First-principles data

Compound & Symmetry & Method & Remark & Result \\
\hline
Cu$_3$O$_8$V$_2$ & P$\bar{1}$, triclinic & HSE06 & without scattering by spins & κ$_{lat}$ (a axis, 300 K, HSE06 BTE) 9.30 W/mK; b-axis lattice thermal conductivity at room temperature (HSE06, phonon BTE) 9.95 W/mK; c-axis lattice thermal conductivity at room temperature from the Boltzmann transport equation with HSE06 5.19 W/mK; average lattice thermal conductivity without isotope scattering at room temperature from the Boltzmann transport equation using HSE06 8.06 W/mK; lattice thermal conductivity along the most conductive direction at room temperature from the Boltzmann transport equation with HSE06 12.20 W/mK \\
O$_6$PdSr$_4$ & R$\bar{3}$c, rhombohedral & HSE06 & - & κ$_{lat}$ (a axis, 300 K, HSE06 BTE) 3.14 W/mK; b-axis lattice thermal conductivity at room temperature (HSE06, phonon BTE) 3.14 W/mK; c-axis lattice thermal conductivity at room temperature from the Boltzmann transport equation with HSE06 3.93 W/mK; thermal-conductivity-weighted median phonon mean free path at room temperature from HSE06 BTE calculations 16.6 nm; average lattice thermal conductivity without isotope scattering at room temperature from the Boltzmann transport equation using HSE06 3.41 W/mK; relative weight of the four-phonon channel in the scattering of phonons that carry heat, from HSE06-based Boltzmann transport at room temperature 6.3 % \\